Calculated properties

formula	space group	method	remark	result
Fe$_2$YSi$_2$	I4/mmm	r2SCAN	without LO-TO splitting	highest Γ-point phonon frequency 416 cm-1
AgIO$_3$	Pbca	r²SCAN+rVV10	-	bulk elastic modulus 44 GPa